DFT results

Au1 Cr1 Cu1 O5 [Pbcm] by r²SCAN+U → unit cell volume 461.8 Å³, number of atoms in the cell 32
Bi14 Fe12 Mo1 O42 [C2] by r²SCAN+rVV10 → unit cell volume 1846 Å³, number of formula units Z 2, volume per atom 13.38 Å³
Ag1 Na1 Se3 Te1 [P2_1/m] by r²SCAN+rVV10 → unit cell volume 312.1 Å³, number of atoms in the cell 12
Co1 Fe1 Mn1 Pt1 [P4mm] by MACE-MPA-0 (machine-learned potential) → unit cell volume (4 atoms) 52.98 Å³, volume per atom 13.25 Å³
Fe1 Mg3 O4 [P2_1/m] by r²SCAN+U → unit cell volume 153.0 Å³, number of formula units Z 2
Al1 Cd1 La2 [P4/mmm] by r²SCAN → unit cell volume 116.1 Å³, number of formula units Z 1
Br4 Zr1 [P2/c] by rev-vdW-DF2 → unit cell volume 324.3 Å³, number of formula units Z 2
PbTiO3 [P21/m] by PET-MAD-S 1.6 (machine-learned potential) → unit cell volume 153.2 Å³, number of atoms in the cell 10
S2 Se1 Y2 [C2/c] by vdW-DF3-opt1 → unit cell volume 525.8 Å³, number of atoms in the cell 20
Cd3ZnTe3Se [Amm2] by Stillinger-Weber (force field) → unit cell volume 494.4 Å³, number of atoms in the cell 16
Ca1 Hf2 Mn1 Se6 [R-3m] by r²SCAN → unit cell volume (hexagonal axes, 30 atoms) 742.2 Å³
MnFe2Pd [I4/mmm] by GGA-PBEsol (remark: not the ground state) → unit cell volume (8 atoms) 102.1 Å³, volume per atom 12.76 Å³
C4 Lu1 Mn4 Sc1 [F222] by r²SCAN → unit cell volume 432.0 Å³, number of formula units Z 4
Mg3 N4 Sn1 Sr1 [Cm] by r²SCAN → unit cell volume (Z = 2) 254.2 Å³, volume per atom 14.12 Å³
NaCl-type PuBi by HSE → unit cell volume 272.8 Å³, number of formula units Z 4
As1 Ir1 Li1 Sc1 [F-43m] by MACE-MPA-0 (machine-learned potential) → unit cell volume 243.3 Å³, number of formula units Z 4, volume per atom 15.21 Å³
Mo1 N2 W1 [P-6m2] by r²SCAN → unit cell volume 80.08 Å³, number of atoms in the cell 8
Ge1 Pt3 Si2 Ti3 [P-6] by PW91 → unit cell volume (9 atoms) 139.4 Å³
ZrTiSe3Te [Cm] by rev-vdW-DF2 → unit cell volume (12 atoms) 295.9 Å³
Ca1 Mg1 Sn2 [P4/mmm] by r²SCAN → unit cell volume (4 atoms) 101.3 Å³
thortveitite (Sc2Si2O7) [C2/m] by PBE+U → unit cell volume (Z = 2) 259.4 Å³
F2 O1 Sb2 Sr2 Ti2 [I4/mmm] by r²SCAN → unit cell volume 353.9 Å³, number of atoms in the cell 18
O6 Ru1 Sr2 Ti1 [P4/mmm] by SevenNet-0 (machine-learned potential) → unit cell volume 123.9 Å³, number of formula units Z 1
Cr1 Ni3 [R-3m] by GGA-PBE → unit cell volume (hexagonal axes) 132.1 Å³, number of atoms in the cell 12